## BiSbSe₂Te (P2/m, No. 10)
PBE+D3(BJ) results
cell volume V (Z = 2): 289.8 Å³

## YCu₂Ag₂Zn₂ (Imm2, No. 44)
r²SCAN+rVV10 results
unit cell volume (14 atoms): 224.5 Å³

## InN
PET-OMAD-S (machine-learned potential) results
volume of the unit cell (4 atoms): 62.13 Å³
volume per atom: 15.53 Å³

## zinc-blende BeO
SCAN results
cell volume V (8 atoms): 54.51 Å³